We ran PET-OMat-S (machine-learned potential) on MnFeCo (space group P3m1) and found that its conventional cell volume (3 atoms) is 30.91 Å³. We ran SG4 on CsNaPH (space group P3m1) and found that its conventional cell volume is 105.6 Å³ and its number of atoms in the cell is 4. When BaAl2 (space group Fd-3m) is calculated with DFT-r2SCAN, the conventional cell volume is 615.1 Å³ and the number of formula units Z is 8. We ran SevenNet-l3i5 (machine-learned potential) on Ta2NbPSe10 (space group Pmm2) and found that its conventional cell volume is 370.9 Å³, its number of atoms in the cell is 14 and its volume per atom is 26.49 Å³. We ran CHGNet 0.3.0 (machine-learned potential) on CrSbO4 (space group Cmmm) and found that its conventional cell volume (12 atoms) is 135.5 Å³. When SmIn6Ga (space group P4/mmm) is calculated with DFT-r2SCAN, the conventional cell volume is 400.6 Å³ and the number of formula units Z is 2. When SrNb2O6 (space group C2/m) is calculated with MACE-MPA-0+D3(BJ) (machine-learned potential), the conventional cell volume (Z = 2) is 268.2 Å³. When Ir3Sn7 (space group Im-3m) is calculated with DFT-r2SCAN, the conventional cell volume is 839.6 Å³, the number of atoms in the cell is 40 and the volume per atom is 20.99 Å³.